Simulation summary

When Al replacing Zn in tetragonal barium zinc nitride Ba2ZnN2 (I4/mmm, no. 139) (under the most favorable growth conditions for the defect) is calculated with r2SCAN with HSE06 band edges, the formation energy with Fermi level in mid gap is 1.32 eV. When ε-Ag3Sn (Pmmn, no. 59) is calculated with r2SCAN meta-GGA, the states at the Fermi level is 0.26 per eV per atom. We ran r2SCAN meta-GGA on orthorhombic RhPSe (Pmn21, no. 31) and found that its volume is 17.0 Å³/atom. When a (11-23)-oriented rhombohedral thallium lead bismuth oxide Tl7Pb15Bi5O surface (R3m, no. 160) is calculated with r2SCAN+rVV10, the surface energy is 0.48 J/m2.